Calculated properties

orthorhombic Cu2HgSnSe2Te2 in Fmm2, no. 42, under uniaxial strain of -1% in the [010] direction by GGA-PBEsol -> electronic DOS in a window of about ±0.2 eV centered on the Fermi energy 0.104 states/eV per atom, E_strained − E_unstrained 0.416 meV per atom, tension-positive uniaxial stress -0.524 GPa
rhombohedral Ti3Te5Se in R3, no. 146 by rVV10 -> electronic DOS in a window of about ±0.2 eV centered on the Fermi energy 0.528 states/eV per atom
rhombohedral TaS2 (tantalum sulfide) in R-3m, no. 166, under uniaxial strain of -2% in the [0001] direction by DFT-LDA -> electronic DOS in a window of about ±0.2 eV centered on the Fermi energy 0.547 states/eV per atom
rhombohedral Ti2Pt3Cu3 intermetallic in R32, no. 155, (10-10) face, 8.1 Å thick film by HSE12s -> electronic DOS in a window of about ±0.2 eV centered on the Fermi energy 0.419 states/eV per atom
WP2 in Cmc21, +2% biaxial strain in the (100) plane by GGA-PBEsol -> electronic DOS in a window of about ±0.2 eV centered on the Fermi energy 0.181 states/eV per atom, E_strained − E_unstrained 15.34 meV per atom, mean biaxial stress (tension positive) 8.217 GPa
cubic BaWF6 (barium tungsten fluoride) in Fm-3m, no. 225, under uniaxial strain of -1% in the [001] direction by GGA-PBEsol (remark: doubtful: the average over energy may be far from the value at the Fermi level itself, and can even change the other way) -> electronic DOS in a window of about ±0.2 eV centered on the Fermi energy 1.913 states/eV per atom
orthorhombic CuZn3Ga intermetallic in Cmcm, no. 63, (010) face, 11.5 Å thick film by HISS (remark: doubtful) -> electronic DOS in a window of about ±0.2 eV centered on the Fermi energy 0.243 states/eV per atom
HfWZr2C4 in R-3m by GGA-PBEsol -> electronic DOS in a window of about ±0.2 eV centered on the Fermi energy 0.236 states/eV per atom
cubic FePd7 intermetallic in Fm-3m, no. 225, under biaxial strain of +1.5% in the (110) plane by r²SCAN -> electronic DOS in a window of about ±0.2 eV centered on the Fermi energy 1.047 states/eV per atom, spin polarization near the Fermi level -58.82 %, highest spin magnetic moment among all atomic sites 3.648 Bohr magnetons, m_L (most magnetic element) 0.066 Bohr magnetons, E_strained − E_unstrained 5.827 meV per atom, mean biaxial stress (tension positive) 4.209 GPa
1T-TiSe2 in P-3m1, no. 164, under uniaxial strain of +1.2% in the [1-100] direction by r²SCAN -> electronic DOS in a window of about ±0.2 eV centered on the Fermi energy 0.227 states/eV per atom, average Fermi velocity 3.106 10⁵ m/s
cubic V6CuAu intermetallic in Pm-3, no. 200 by HSE (remark: doubtful) -> electronic DOS in a window of about ±0.2 eV centered on the Fermi energy 0.520 states/eV per atom
hexagonal VPtGa intermetallic in P63/mmc, no. 194 by r²SCAN (remark: not the ground state; doubtful) -> electronic DOS in a window of about ±0.2 eV centered on the Fermi energy 1.011 states/eV per atom
trigonal NiAuIn2 intermetallic in P-3m1, no. 164, (10-10) face, 3.6 Å thick film by GGA-PBEsol -> electronic DOS in a window of about ±0.2 eV centered on the Fermi energy 0.556 states/eV per atom
orthorhombic HfNiSi2 (hafnium nickel silicide) in Cmcm, no. 63 by GGA-PBEsol -> electronic DOS in a window of about ±0.2 eV centered on the Fermi energy 0.193 states/eV per atom, arithmetic mean of the Voigt and Reuss shear moduli 79.87 GPa, Hill-averaged Young's modulus 208.0 GPa, Poisson's ratio from the Hill-averaged bulk and shear moduli 0.302, polycrystalline P-wave velocity 5.716 km s⁻¹, speed of sound (shear waves, polycrystal) 3.043 km s⁻¹
FeI3 in R-3, on the lattice of RuI3 by vdW-DF-cx -> electronic DOS in a window of about ±0.2 eV centered on the Fermi energy 1.461 states/eV per atom, spin polarization near the Fermi level -20.61 %, highest spin magnetic moment among all atomic sites 3.382 Bohr magnetons
orthorhombic Zr2CoIr3In2 intermetallic in C222, no. 21, under biaxial strain of +3% in the (010) plane by optB88-vdW+SOC -> electronic DOS in a window of about ±0.2 eV centered on the Fermi energy 0.483 states/eV per atom, highest spin magnetic moment among all atomic sites 0.846 Bohr magnetons, max. abs. orbital moment on a single atom 0.016 Bohr magnetons
tetragonal Zr3Au2Cd intermetallic in P4/mmm, no. 123 by OFR2 -> electronic DOS in a window of about ±0.2 eV centered on the Fermi energy 0.964 states/eV per atom
Ti6Al2C in P4/mmm, on the lattice of Ti6Ga2C by DFT-LDA -> electronic DOS in a window of about ±0.2 eV centered on the Fermi energy 0.994 states/eV per atom
tetragonal Sc2HfGe2 (scandium hafnium germanide) in P4/mbm, no. 127, (100) face, 10.7 Å thick film by r²SCAN -> electronic DOS in a window of about ±0.2 eV centered on the Fermi energy 1.136 states/eV per atom
NbRh5 in Cmmm, -2.4% biaxial strain in the (001) plane by r²SCAN -> electronic DOS in a window of about ±0.2 eV centered on the Fermi energy 0.745 states/eV per atom, E_strained − E_unstrained 24.25 meV per atom, mean biaxial stress (tension positive) -11.80 GPa
Ba2FeTaO6 in P4/mmm, +1.6% biaxial strain in the (001) plane, other dimensions held by r2SCAN+rVV10 (remark: not the ground state) -> electronic DOS in a window of about ±0.2 eV centered on the Fermi energy 0.138 states/eV per atom, spin polarization near the Fermi level -69.14 %, highest spin magnetic moment among all atomic sites 4.067 Bohr magnetons
tetragonal YZrInGa intermetallic in P4mm, no. 99 by AM05+SOC -> electronic DOS in a window of about ±0.2 eV centered on the Fermi energy 0.942 states/eV per atom
tetragonal ZrNbAs (zirconium niobium arsenide) in I4/mmm, no. 139 by TM -> electronic DOS in a window of about ±0.2 eV centered on the Fermi energy 0.537 states/eV per atom
LaYInAl in F-43m by DFT-LDA -> electronic DOS in a window of about ±0.2 eV centered on the Fermi energy 0.460 states/eV per atom, average Fermi velocity 4.493 10⁵ m/s
rhombohedral Sc2Pd2Sn intermetallic in R-3m, no. 166 by GGA-PBEsol -> electronic DOS in a window of about ±0.2 eV centered on the Fermi energy 0.230 states/eV per atom, arithmetic mean of the Voigt and Reuss shear moduli 39.26 GPa, Hill-averaged Young's modulus 105.5 GPa, elastic stiffness c11 194.3 GPa, elastic stiffness c12 82.64 GPa, elastic stiffness c13 66.31 GPa
BaGe2 in P6/mmm by SOGGA11 -> electronic DOS in a window of about ±0.2 eV centered on the Fermi energy 0.563 states/eV per atom, arithmetic mean of the Voigt and Reuss shear moduli 9.88 GPa, Hill-averaged Young's modulus 27.02 GPa, elastic stiffness c11 51.09 GPa, elastic stiffness c12 48.20 GPa, elastic stiffness c13 13.36 GPa
monoclinic NaAlAs (sodium aluminum arsenide) in C2/m, no. 12, in the NaInAs lattice by TM -> electronic DOS in a window of about ±0.2 eV centered on the Fermi energy 0.050 states/eV per atom
orthorhombic NbV3Mo2Si2 (niobium vanadium molybdenum silicide) in Pmm2, no. 25, +1.5% axial strain along [010] at fixed cross-section by r²SCAN -> electronic DOS in a window of about ±0.2 eV centered on the Fermi energy 0.613 states/eV per atom, E_strained − E_unstrained 4.023 meV per atom, tension-positive uniaxial stress 5.982 GPa
Co3Ni in P-6m2 by r2SCAN-L -> electronic DOS in a window of about ±0.2 eV centered on the Fermi energy 0.889 states/eV per atom, average Fermi velocity 3.213 10⁵ m/s, spin polarization near the Fermi level -68.61 %, highest spin magnetic moment among all atomic sites 1.728 Bohr magnetons
trigonal Sb2GaN2As in P3m1, no. 156, in the In2GaN2As lattice by GGA-PBEsol -> electronic DOS in a window of about ±0.2 eV centered on the Fermi energy 0.402 states/eV per atom
cubic Sr2Cu intermetallic in Fm-3m, no. 225, in the Sr2Rh lattice by r²SCAN (remark: doubtful: the average over energy may be far from the value at the Fermi level itself, and can even change the other way) -> electronic DOS in a window of about ±0.2 eV centered on the Fermi energy 1.036 states/eV per atom
hexagonal NbAuAl intermetallic in P63/mmc, no. 194 by GGA-PBEsol -> electronic DOS in a window of about ±0.2 eV centered on the Fermi energy 0.680 states/eV per atom, arithmetic mean of the Voigt and Reuss shear moduli 77.26 GPa, Hill-averaged Young's modulus 201.6 GPa, elastic stiffness c11 291.0 GPa, elastic stiffness c12 142.8 GPa, elastic stiffness c13 114.4 GPa